Simulation summary

Within r2SCAN, Cd3 Se2 Te4 Zn3 [Cm] is found to have a volume of the conventional unit cell (Z = 2) of 713.0 Å³.
Within r2SCAN, Pt2 Si1 Y1 [Cmcm] is found to have a volume of the conventional unit cell (Z = 4) of 277.1 Å³.